Simulation summary

Calculations on GaMnV6 (Pm-3, No. 200) with r2SCAN yield an absorption cross section per unit volume of a small sphere in water from 400 to 700 nm of 12 μm²/μm³ and an absorption cross section per unit volume of a small sphere in water from 700 to 1350 nm of 2.9 μm²/μm³.

With r2SCAN, we obtain for InMg2Y (F-43m, No. 216) an absorption cross section per unit volume of a small sphere in water from 400 to 700 nm of 11 μm²/μm³ and an absorption cross section per unit volume of a small sphere in water from 700 to 1350 nm of 6.4 μm²/μm³.

Calculations on CoFe2 (P-3m1, No. 164) with r2SCAN yield an absorption cross section per unit volume of a small sphere in water from 400 to 700 nm of 14 μm²/μm³ and an absorption cross section per unit volume of a small sphere in water from 700 to 1350 nm of 5.6 μm²/μm³.

With r2SCAN, we obtain for CaHfRu6B4 (Pmmm) an absorption cross section per unit volume of a small sphere in water from 400 to 700 nm of 15 μm²/μm³ and an absorption cross section per unit volume of a small sphere in water from 700 to 1350 nm of 5.7 μm²/μm³.

With r2SCAN, we obtain for SmTiGe (I4/mmm) an absorption cross section per unit volume of a small sphere in water from 400 to 700 nm of 15 μm²/μm³ and an absorption cross section per unit volume of a small sphere in water from 700 to 1350 nm of 5.2 μm²/μm³.

With r2SCAN, we obtain for Pt4Sr2LiSi3 (P-4m2, No. 115) an absorption cross section per unit volume of a small sphere in water from 400 to 700 nm of 27 μm²/μm³ and an absorption cross section per unit volume of a small sphere in water from 700 to 1350 nm of 7.2 μm²/μm³.

With r2SCAN, we obtain for AuPtRhTi (I-4m2, No. 119) an absorption cross section per unit volume of a small sphere in water from 400 to 700 nm of 6.9 μm²/μm³ and an absorption cross section per unit volume of a small sphere in water from 700 to 1350 nm of 3.6 μm²/μm³.

Calculations on V6C2N (P-31m, No. 162) with r2SCAN yield an absorption cross section per unit volume of a small sphere in water from 400 to 700 nm of 11 μm²/μm³ and an absorption cross section per unit volume of a small sphere in water from 700 to 1350 nm of 3.9 μm²/μm³.

With r2SCAN, we obtain for Ni2Mg5La (Immm, No. 71) an absorption cross section per unit volume of a small sphere in water from 400 to 700 nm of 18 μm²/μm³ and an absorption cross section per unit volume of a small sphere in water from 700 to 1350 nm of 4.8 μm²/μm³.

Calculations on Ru3CrV2 (Cmmm, No. 65) with r2SCAN yield an absorption cross section per unit volume of a small sphere in water from 400 to 700 nm of 7.3 μm²/μm³ and an absorption cross section per unit volume of a small sphere in water from 700 to 1350 nm of 3.4 μm²/μm³.

Calculations on Zn3Au4 (R-3m, No. 166) with r2SCAN yield an absorption cross section per unit volume of a small sphere in water from 400 to 700 nm of 17 μm²/μm³ and an absorption cross section per unit volume of a small sphere in water from 700 to 1350 nm of 1.1 μm²/μm³.

With r2SCAN, we obtain for Zn8Au3Y3 (C2/m, No. 12) an absorption cross section per unit volume of a small sphere in water from 400 to 700 nm of 20 μm²/μm³ and an absorption cross section per unit volume of a small sphere in water from 700 to 1350 nm of 4.1 μm²/μm³.